According to r2SCAN+rVV10, Hf(10-11) on a FeSe<sub>2</sub>(001) substrate (remark: this method failed a lab check: work of separation) has a work of separation W<sub>sep</sub> of 3.46 J/m^2.
At the PET-OMat-S (machine-learned potential) level, Ag<sub>2</sub>SnS<sub>2</sub>Te (Imm2, no. 44) (remark: without LO-TO splitting) shows a highest-frequency Γ mode without LO–TO splitting of 321 1/cm.
At the r2SCAN meta-GGA level, Sc<sub>4</sub>P<sub>3</sub> (R-3m, no. 166) shows a modulus of elasticity in shear of 50 GPa and a tensile modulus of 122 GPa.
At the r2SCAN meta-GGA level, PdClF<sub>2</sub> (P1, no. 1) shows an energy above the convex hull of 47 meV per atom, a crystal binding energy relative to isolated atoms of 2.93 eV atom⁻¹ and a density ρ of 4.79 g/cm3.
At the r2SCAN meta-GGA level, Cs3LiF4 (C2/m) shows a m*<sub>h</sub>,b of 4.1 m0, an effective mass of holes at 9° to the a-axis of 16 m0 and a hole mass 9° off the ab-plane normal of 23 m0.
At the r2SCAN meta-GGA level, C36 ThMg<sub>2</sub> (P6<sub>3</sub>/mmc, no. 194) shows a computed electronic band gap E<sub>g</sub> with SOC included of 0.00 eV.
According to r2SCAN+rVV10, orthorhombic C12H18AgN5O3S (Pmn2_1) has a N–H nearest-neighbor distance of 1.01 Å, a C–H nearest-neighbor distance of 1.08 Å, a C–N nearest-neighbor distance of 1.35 Å, a shortest C–C distance of 1.38 Å, an O–S nearest-neighbor distance of 1.47 Å and an Ag–N nearest-neighbor distance of 2.34 Å.
According to r2SCAN meta-GGA, HgZn<sub>2</sub>NpO<sub>6</sub> (P-1, no. 2) has an avg. Bader charge (Hg) of 1.02 e, an avg. Bader charge (Zn) of 1.36 e, an avg. Bader charge (Np) of 2.86 e and an avg. Bader charge (O) of -1.10 e.